AlMn$_{4}$Ti$_{5}$ [P4/mmm, #123], double counting: fixed, bands: r2scan, kelvin: 600 by r²SCAN+DMFT at 600 K with a fixed double counting -> magnetic ions' share of the states at the poorer edge of the gap by DMFT, taken as 0 if there is no gap or a wide band sets it 0.00 %
GaCoMn$_{2}$ [Fm$\bar{3}$m, #225] by PBEsol+DMFT at 600 K with a fixed double counting -> magnetic ions' share of the states at the poorer edge of the gap by DMFT, taken as 0 if there is no gap or a wide band sets it 0.00 %
Ir$_{6}$MnMo [P$\bar{6}$m2, #187], double counting: fixed, bands: r2scan, kelvin: 600 by r²SCAN+DMFT at 600 K with a fixed double counting -> magnetic ions' share of the states at the poorer edge of the gap by DMFT, taken as 0 if there is no gap or a wide band sets it 0.00 %
Mo$_{4}$Nb$_{4}$Sr$_{3}$K$_{5}$O$_{24}$ [C2, #5], double counting: following, bands: pbesol, kelvin: 600 by PBEsol+DMFT at 600 K -> magnetic ions' share of the states at the poorer edge of the gap by DMFT, taken as 0 if there is no gap or a wide band sets it 0.00 %